First-principles data

* C32H30Cu2N6O6 in P-1: r2SCAN+rVV10 C24 1.7 GPa, C25 1.6 GPa, C26 6.4 GPa, C34 -2.2 GPa, C35 9.1 GPa, C36 -3.1 GPa